| Compound | Symmetry | Method | Volume [Å³ per atom] |
|---|---|---|---|
| MoW2Ge6 | No. 21 | r2SCAN+D3(BJ) | 15 |